Calculated properties

Formula; Space group; Case; Functional; Remark; Result
CdSiCl6; R-3, rhombohedral; -; PBEsol; -; ΔEf -1.03 eV/atom
Sc2Fe3Co; P6_3/mmc, hexagonal; -; r2SCAN; -; density of states at the Fermi energy 0.37 per eV per atom
Li2TaSbO6; R3, rhombohedral; -; r2SCAN; -; "occupation n_5d per Ta atom 2.3; band center ε_5d − E_VBM of occupied Ta states -3.45 eV; occupation n_5s per Sb atom 0.6; band center ε_5s − E_VBM of occupied Sb states -7.76 eV; occupation n_5p per Sb atom 1.0; band center ε_5p − E_VBM of occupied Sb states -4.57 eV"
CdPbAs2; Ama2, orthorhombic; -; PBEsol; -; "589 nm reflectivity 37.08 %; 589 nm refractive index 3.177; extinction coefficient κ (λ = 589 nm) 1.659; 193 nm refractive index 0.953; extinction coefficient κ (λ = 193 nm) 2.108"
interface of BaTiO3 with LaxY1−xScO3 (x = 0.5) (substrate: BaTiO3(001)); -; -; a dielectric-dependent hybrid with spin–orbit coupling; -; "ΔEv (BaTiO3 relative to La0.5Y0.5ScO3) 0.315 eV; calculated band gap Eg of BaTiO3 3.187 eV; calculated band gap Eg of La0.5Y0.5ScO3 6.317 eV"
MoSi2O6; C2/c, monoclinic; -; HSE06; -; "ε∞ 3.33; optical refractive index 1.83; birefringence 0.033; R (below Eg) 0.085; electronic polarizability 11.5 Å³ per formula unit"
K2YAcSe4; P2/m, monoclinic; -; r²SCAN+rVV10; -; "hole effective mass at 4° from the a axis 0.58 m₀; hole mass along the b-axis 0.91 m₀; hole effective mass mh* at 4° from the (001) normal 2.9 m₀"
CeScSi; I4/mmm, tetragonal; (001) biaxial strain, ε = -1%; PBEsol; without LO-TO splitting; highest phonon wavenumber at q = 0 (without LO–TO splitting) 280 cm-1